First-principles data

r2SCAN meta-GGA gives L12 HfAl3 [Pm-3m] a transport spin polarization (negative if minority spins dominate) of 0.00 %, a minimum directional plasma frequency of 7.38 eV, a maximum directional plasma frequency ω<sub>p</sub>,max of 7.38 eV, a resistivity scaling figure of merit ρ<sub>0</sub> × λ of 9.0 10⁻¹⁶ Ω m², a ρλ along the best axis of 9.0 10⁻¹⁶ Ω m² and a ρ<sub>0λ</sub> along the worst transport axis of 9.0 10⁻¹⁶ Ω m². r2SCAN meta-GGA gives CaYZn<sub>4</sub> [Immm, #71] a transport spin polarization (negative if minority spins dominate) of 0.00 %, a minimum directional plasma frequency of 4.18 eV, a maximum directional plasma frequency ω<sub>p</sub>,max of 5.06 eV, a resistivity scaling figure of merit ρ<sub>0</sub> × λ of 14.5 10⁻¹⁶ Ω m², a ρλ along the best axis of 12.4 10⁻¹⁶ Ω m² and a ρ<sub>0λ</sub> along the worst transport axis of 18.3 10⁻¹⁶ Ω m². r2SCAN meta-GGA predicts that Ti<sub>3</sub>AlC<sub>4</sub> [Pm-3m, #221] has a transport spin polarization (negative if minority spins dominate) of 0.00 %, a minimum directional plasma frequency of 4.58 eV, a maximum directional plasma frequency ω<sub>p</sub>,max of 4.58 eV, a resistivity scaling figure of merit ρ<sub>0</sub> × λ of 12.0 10⁻¹⁶ Ω m², a ρλ along the best axis of 12.0 10⁻¹⁶ Ω m² and a ρ<sub>0λ</sub> along the worst transport axis of 12.0 10⁻¹⁶ Ω m². r2SCAN meta-GGA gives Ge<sub>3</sub>SbO<sub>8</sub> [Immm, #71] a transport spin polarization (negative if minority spins dominate) of 0.00 %, a minimum directional plasma frequency of 2.33 eV, a maximum directional plasma frequency ω<sub>p</sub>,max of 3.48 eV, a resistivity scaling figure of merit ρ<sub>0</sub> × λ of 31.5 10⁻¹⁶ Ω m², a ρλ along the best axis of 24.7 10⁻¹⁶ Ω m² and a ρ<sub>0λ</sub> along the worst transport axis of 44.0 10⁻¹⁶ Ω m². r2SCAN meta-GGA predicts that VRhB<sub>3</sub> [Cmcm, #63] has a transport spin polarization (negative if minority spins dominate) of 0.00 %, a minimum directional plasma frequency of 2.88 eV, a maximum directional plasma frequency ω<sub>p</sub>,max of 4.21 eV, a resistivity scaling figure of merit ρ<sub>0</sub> × λ of 14.8 10⁻¹⁶ Ω m², a ρλ along the best axis of 11.7 10⁻¹⁶ Ω m² and a ρ<sub>0λ</sub> along the worst transport axis of 28.6 10⁻¹⁶ Ω m².